SG4 gives trigonal In₆P₃AsSb₂ (P3m1) (-1.5% uniaxial strain along [1-100]) a lowest zone-center optical phonon frequency (negative if imaginary) of 20.41 1/cm.